First-principles data

LiI·2H2O in P-1
functional: r²SCAN+rVV10
energy above hull: 0.0 meV/atom
cohesive energy: 3.46 eV/atom
density: 2.78 g/cm³
formation energy with spin-orbit coupling: -1.192 eV/atom
experiment: LiI(H2O)2 (phase not stated): density = 2.607 g/cm³, formation enthalpy = -213.03 kcal/mol (298 K)

PbSi5 in C2/m, +2.4% biaxial strain in the (001) plane, other dimensions held
functional: PET-OMAD-S (machine-learned potential)
remark: without LO-TO splitting
highest zone-center phonon frequency: 459 cm⁻¹

Hg4NiF10 in C2/m
functional: hybrid DFT (HSE06)
sizes of the largest moments within atomic spheres (Ni): 1.76 μB

Sc5Ni4Au in P4/mmm
functional: DFT (r2SCAN)
states at the Fermi level: 0.73 per eV per atom

YbCuGa3 in C2/m
functional: DFT (r2SCAN)
remark: metallic, and in good metals electrons carry most of the heat
bulk over shear modulus: 2.04
longitudinal sound speed: 3.99 km/s
transverse sound speed: 2.18 km/s
mean sound speed: 2.43 km/s
Debye temperature: 277 K
minimum lattice thermal conductivity: 0.68 W/(m K)

CdAlInS4 in I-4
functional: BLYP
formation energy: -0.84 eV per atom

Cu3NbSe2S2 in Cmm2, Se vacancy
functional: r²SCAN with HSE06 band edges
zero phonon line (electron capture at charge +1): 1.25 eV
relaxation energy (electron capture at charge +1): 0.31 eV
mean phonon energy (electron capture at charge +1): 14 meV
lower bound on the Huang Rhys factor (electron capture at charge +1): 22.2
classical barrier to nonradiative capture (electron capture at charge +1): 0.72 eV
emission peak if radiative (electron capture at charge +1): 0.94 eV

RaY2CoO5 in Immm
functional: r²SCAN+U shifted to the HSE06 gap
onset of direct absorption at 1 per μm: 4.48 eV
calculated onset above band gap: 0.95 eV
onset of direct absorption at 10 per μm: 5.17 eV
direct absorption at 589 nm: 0.00 per μm
efficiency of an ideal solar cell 0.5 μm thick by direct absorption: 0.1 %